CsScCl3 (P63/mmc)
functional: HSEsol
unit-cell volume (Z = 2): 281.1 Å³